Simulation summary

We ran DFT-r2SCAN on WIr6 in P63/m and found that its modulus of rigidity is 158 GPa and its Young's modulus (Y) is 414 GPa. When C22H22N4NiO4 in P-1 is calculated with r2SCAN+rVV10, the onset of opposite-spin states below the top of the valence band is 0.34 eV and the width of the fully spin-polarized energy window above the CBM is 0.03 eV. When a pair made of a C dopant on a Ga site and a Cd dopant on a Ga site in wurtzite gallium nitride is calculated with DFT-r2SCAN, the lowest energy found at a separation of 4.5 Å relative to the nearest-neighbor pair (charge state 0) is 0.72 eV. When La2MgCu4Si3 in P-4m2 is calculated with DFT-r2SCAN, the La 5d orbital occupancy per atom is 2.5, the DOS-weighted average of E − EF over occupied La 5d states is -2.44 eV, the La 4f orbital occupancy per atom is 0.2, the DOS-weighted average of E − EF over occupied La 4f states is -1.91 eV, the Cu 3d orbital occupancy per atom is 9.7 and the DOS-weighted average of E − EF over occupied Cu 3d states is -3.45 eV. We ran DFT-r2SCAN on V2WB6 in P6/mmm and found that its average partial charge on vanadium by Bader partitioning is 1.30 e, its average partial charge on tungsten by Bader partitioning is 1.16 e and its average partial charge on boron by Bader partitioning is -0.63 e. When CdH10C8O12 in P-1 is calculated with r2SCAN+rVV10, the E_above_hull is 201 meV per atom, the cohesive energy (E_coh) is 4.72 eV/atom and the crystal density is 2.33 g/cm³. When Li2SeO3 in P-1 is calculated with r2SCAN+rVV10, the modulus of rigidity is 22.7 GPa, the Young's modulus (Y) is 54.9 GPa, the Poisson ratio (ν) is 0.21, the crystal density is 3.25 g/cm³, the bulk modulus is 24.8 GPa and the universal anisotropy is 1.9. We ran r2SCAN+rVV10 on Fm-3m TiN(100) on I-42d CdSiAs2(101) and found that its shortest interatomic distance across the interface is 2.52 Å and its interface dipole (ID) is -1.40 eV. We ran HSE06 + SOC on holes in Ag2SnTeS2 in Imm2 and found that its maximum power factor per unit relaxation time (PF/τ) at room temperature is 6.4 ×10¹⁰ W/(m K² s), its maximum power factor per unit relaxation time (PF/τ) at 600 K is 20 ×10¹⁰ W/(m K² s) and its maximum power factor per unit relaxation time (PF/τ) at 900 K is 40 ×10¹⁰ W/(m K² s). When holes in barium monosilicide in Cmcm is calculated with r2SCAN + SOC (remark: The undoped crystal's own electrons and holes change the coefficient by 10 μV/K or more up to 10²⁰ per cm³ at 300 K, up to 10²⁰ at 600 K and up to 10²¹ at 900 K, and the second set's often at heavier doping and lower temperature too. Those values, of which some even have their sign reversed, hang on the overlap, and on giving electrons and holes the same relaxation time. r2SCAN can close a real gap. HSE06 gives these bands no gap), the maximum power factor per unit relaxation time (PF/τ) at room temperature is 1.2 ×10¹⁰ W/(m K² s), the maximum power factor per unit relaxation time (PF/τ) at 600 K is 2.9 ×10¹⁰ W/(m K² s) and the maximum power factor per unit relaxation time (PF/τ) at 900 K is 3.1 ×10¹⁰ W/(m K² s). We ran HSE06 + SOC on SrIn2P2 in R-3m and found that its undoped Seebeck coefficient at 600 K in the density-of-states scattering model is -631 μV/K and its undoped Seebeck coefficient at 900 K in the density-of-states scattering model is -344 μV/K. When electron transport in ordered Sr0.5Ca0.5S in R-3m is calculated with r2SCAN + SOC, the absolute Seebeck coefficient S(T = 900 K) at doping level N = 1e+18 cm⁻³ is -642 μV/K, the absolute Seebeck coefficient S(T = 900 K) at doping level N = 1e+19 cm⁻³ is -445 μV/K, the absolute Seebeck coefficient S(T = 900 K) at doping level N = 1e+20 cm⁻³ is -251 μV/K and the absolute Seebeck coefficient S(T = 900 K) at doping level N = 1e+21 cm⁻³ is -92 μV/K. We ran r2SCAN+rVV10 on La4AuBr5 in C2/m and found that its density of states at the Fermi energy is 0.45 per eV per atom. When SrBi2Ta2O9 in Cmc21 is calculated with r2SCAN+rVV10, the Bi 6s orbital occupancy per atom is 1.6, the centre of gravity of the occupied Bi 6s states with respect to the top of the valence band is -8.39 eV, the Bi 6p orbital occupancy per atom is 1.4, the centre of gravity of the occupied Bi 6p states with respect to the top of the valence band is -3.50 eV, the Ta 5d orbital occupancy per atom is 2.3 and the centre of gravity of the occupied Ta 5d states with respect to the top of the valence band is -3.70 eV. When Y5Cu4Au in P4/mmm is calculated with DFT-r2SCAN (remark: metallic, and in good metals electrons carry most of the heat), the Pugh's ratio B/G is 2.11, the vl is 4.27 km s⁻¹, the vt is 2.30 km s⁻¹, the average speed of sound is 2.56 km s⁻¹, the Debye temperature θD is 276 K and the theoretical minimum κL is 0.64 W/m·K. We ran DFT-r2SCAN on CaRhAl in Pnma and found that its bare intraband plasma frequency ħω_p is 4.37 eV, its lowest of the three principal unscreened plasma energies is 4.07 eV, its energy of the lowest plasmon mode is 13.46 eV, its quasi-static Q_LSPR (−ε1/ε2) at 633 nm is 0.22, its solar absorptance of an opaque sample is 37 % and its visible light transmittance of a 10 nm film is 24 %. We ran DFT-HSE06 on Gd3In5O12 in Ia-3d and found that its theoretical smallest direct gap is 3.40 eV and its theoretical band gap with SOC is 3.39 eV. We ran DFT-PBEsol on a Ru dopant on a Fe site in D019 Fe3Ge in P6_3/mmc (substitution level 1/18) and found that its density of states N(E) averaged over approximately EF ± 0.4 eV is 0.878 states/eV per atom, its spin polarization near EF is -22.02 %, its total spin moment ms of the cell is 35.8 Bohr magnetons and its maximum spin magnetic moment on a single atom is 2.203 Bohr magnetons. When trichlorobiphenyl in Cc is calculated with r2SCAN+rVV10, the me* (DOS) is 6.4 m₀, the Nc at room temperature is 4.1e+20 per cm³, the energy separation to the next conduction band is 0.00 eV, the mh* is 3.7 m₀, the density-of-states mass md* for holes is 6.8 m₀ and the effective density of states at the valence band edge at room temperature is 4.4e+20 per cm³. When barium cuprate in Cmcm is calculated with r2SCAN+U, the maximum magnetic moment on an individual atom is 0.57 Bohr magnetons, the magnetization is 0.00 T and the energy gain of the FM state over the most stable alternative spin configuration is -4 meV per magnetic atom. When Hf2TiNbN in P4/mmm is calculated with DFT-r2SCAN, the reflectance at 450 nm is 49 %, the reflectance at 550 nm is 54 %, the reflectance at 633 nm is 53 % and the reflectance at 650 nm is 54 %. When YHfGe4 in Amm2 is calculated with DFT-r2SCAN, the E_form is -0.6 eV/atom. When Ba2Ti3Ru4O18 in P21/c is calculated with DFT-HSE06, the theoretical electronic band gap is 1.8 eV. We ran r2SCAN+U on Li4MnF7 in P-1 and found that its me* (DOS) is 6.0 m₀, its Nc at room temperature is 3.7e+20 per cm³, its separation between the lowest conduction band and the next one of the same spin is 2.12 eV, its absolute energy difference between the majority- and minority-spin conduction band edges is 0.27 eV, its mh* is 7.2 m₀ and its density-of-states mass md* for holes is 6.7 m₀. When electron transport in Ga3AsTe2Se in Cm is calculated with HSE06 + SOC, the maximum power factor per unit relaxation time (PF/τ) at room temperature is 7.9 ×10¹⁰ W/(m K² s), the maximum power factor per unit relaxation time (PF/τ) at 600 K is 25 ×10¹⁰ W/(m K² s) and the maximum power factor per unit relaxation time (PF/τ) at 900 K is 47 ×10¹⁰ W/(m K² s). We ran DFT-r2SCAN on NaGdPd2F8 in I422 and found that its EFG Vzz (Na) is 0.52 ×10²¹ V/m², its ηQ(Na) is 0.00, its absolute value of eQV_zz/h at the sodium nucleus is 1.30 MHz, its highest zero-field quadrupole resonance frequency of the Na nuclei is 0.651 MHz, its EFG Vzz (Gd) is 12.5 ×10²¹ V/m² and its ηQ(Gd) is 0.00. When a N dopant on an O site in Ca2PtSnO6 in P2_1/c (4e Wyckoff site, (x, y, z) = (0.14, 0.2, 0.45)) is calculated with r2SCAN with HSE06 band edges, the ZPL position for hole capture by a center of charge -1 is 1.85 eV, the reorganisation energy λ for hole capture by a centre of charge -1 is 0.56 eV, the average vibrational quantum for hole capture by a center of charge -1 is 54 meV, the Huang–Rhys factor S (lower bound, hole capture, q = -1) is 10.4, the classical activation energy for non-radiative capture of a hole by the defect with charge -1 is 0.75 eV and the PL peak position for radiative hole capture by the -1 charge state is 1.29 eV. When L12 CrPd3 in Pm-3m is calculated with DFT-r2SCAN, the interband ε2 at 0.5 eV is 126, the interband ε2 at 0.75 eV is 63, the interband ε2 at 1 eV is 40, the interband ε2 at 1.25 eV is 26, the interband ε2 at 1.5 eV is 20 and the interband ε2 at 2 eV is 12. We ran DFT-HSE06 on EuSnI4 in C2/m and found that its theoretical electronic band gap is 2.4 eV. We ran DFT-r2SCAN on SrPdTl2 in Cmcm and found that its colour parameter L* is 80, its CIE 1976 a* coordinate is -1, its CIELAB b* (+ yellow, − blue) is 4 and its C* is 4. We ran r2SCAN with HSE06 band edges on an O vacancy defect in inverse spinel magnesium orthostannate in Imma (Wyckoff position 8h (0, 0.02, 0.24), at the chemical potential limit most favourable to the defect) (remark: further charges may be stable) and found that its charge-state +2 formation energy (EF at the VB maximum) is -3.01 eV, its charge-state +1 formation energy (EF at the VB maximum) is -0.56 eV and its charge-state 0 formation energy (EF at the VB maximum) is 2.26 eV. When the SrTe2 (112) surface in I4/mcm is calculated with DFT-r2SCAN, the surface IP is 4.1 eV.